- BaTaO3 (No. 123): DFT (LDA) conventional cell volume 65.83 Å³, number of atoms in the cell 5
- ZrAuIn (No. 216): DFT (r2SCAN) conventional cell volume 270.5 Å³, number of atoms in the cell 12
- CoInSn2 (No. 187): MACE-MPA-0 (machine-learned potential) unit cell volume 178.9 Å³, number of formula units Z 2
- Pb2Zn2S3Te (No. 156): PBEsol+U conventional cell volume (8 atoms) 214.0 Å³
- rutile nickel difluoride: DFT-PBEsol volume of the conventional unit cell (6 atoms) 65.43 Å³
- Pb3C2Ge (P3m1): DFT (r2SCAN) cell volume (6 atoms) 137.3 Å³
- h-BN-type zinc(II) oxide (No. 194): HSEsol unit-cell volume (4 atoms) 44.24 Å³, volume per atom 11.06 Å³
- Zr3TiO8 (No. 121): rigid-ion Morse (force field) conventional cell volume 268.8 Å³, number of formula units Z 2
- Ca2SnPBr3 (P4/mmm): DFT (r2SCAN) unit cell volume 207.1 Å³, number of formula units Z 1, volume per atom 29.59 Å³
- Ca3Ce2HfN6 (C2/m): DFT (r2SCAN) unit cell volume 353.8 Å³, number of formula units Z 2, volume per atom 14.74 Å³
- Fe2Co4Zn2C (No. 139): DFT (r2SCAN) cell volume V (18 atoms) 198.2 Å³
- Sc2Ni8AlIn (No. 71): DFT-PBEsol cell volume V 324.2 Å³, number of formula units Z 2, volume per atom 13.51 Å³
- Al2CO (P-6m2): DFT-PBE cell volume V 42.87 Å³, number of atoms in the cell 4
- CCl4 (C2/c): r2SCAN+rVV10+SOC unit cell volume (Z = 4) 483.8 Å³, volume per atom 24.19 Å³
- WSBr (F-43m): r2SCAN+rVV10 unit-cell volume 984.0 Å³, number of formula units Z 16
- ThCoSb (No. 216): DFT (r2SCAN) unit cell volume 274.7 Å³, number of formula units Z 4
- La2Ru2GeSi (P4mm): DFT (LDA) cell volume 123.5 Å³, number of formula units Z 1
- HfSn3O8 (C2/m): DFT-PBE cell volume V 304.0 Å³, number of atoms in the cell 24, volume per atom 12.67 Å³
- MnHgTe2 (No. 166): DFT-PBEsol unit-cell volume (hexagonal axes) 295.9 Å³, number of atoms in the cell 12, volume per atom 24.65 Å³
- VPtS2Se2 (P-3m1): r2SCAN+rVV10 unit cell volume (6 atoms) 117.3 Å³
- MgCr2O5 (Cmcm): PET-OMat-S (machine-learned potential) (remark: doubtful: it relaxed to a cell whose proportions differ from the given one's by over 8%) unit-cell volume 418.9 Å³, number of atoms in the cell 32
- Ni3Ga4Sb (No. 160): DFT (r2SCAN) unit cell volume (hexagonal axes) 363.1 Å³, number of atoms in the cell 24, volume per atom 15.13 Å³
- BGO (BGO): DFT (r2SCAN) conventional cell volume (76 atoms) 1172 Å³
- cubic BaZrO3 (Pm-3m): PET-OMat-S (machine-learned potential) unit cell volume (5 atoms) 75.94 Å³, volume per atom 15.19 Å³
- Ti5Mo3 (No. 123): DFT (r2SCAN) unit-cell volume 130.1 Å³, number of atoms in the cell 8
- Zr2AgAl (I4/mmm): PET-MAD-S 1.6 (machine-learned potential) unit-cell volume 155.3 Å³, number of formula units Z 2
- UIr6Ge6 (No. 191): SevenNet-l3i5 (machine-learned potential) (remark: not the ground state) unit-cell volume (Z = 1) 214.4 Å³
- Li2NdIn (No. 225): PET-OMat-S (machine-learned potential) (remark: not the ground state) unit cell volume (16 atoms) 344.3 Å³, volume per atom 21.52 Å³
- monoclinic CaSi2O5: optB86b-vdW cell volume V (32 atoms) 324.8 Å³, volume per atom 10.15 Å³
- Ba2PoF2 (No. 139): r2SCAN+rVV10 volume of the unit cell (10 atoms) 272.8 Å³
- LiZrRhPb (P4mm): DFT (r2SCAN) unit cell volume 74.60 Å³, number of formula units Z 1
- Zr3Pt4Sb4 (No. 121): DFT (r2SCAN) cell volume V (22 atoms) 510.4 Å³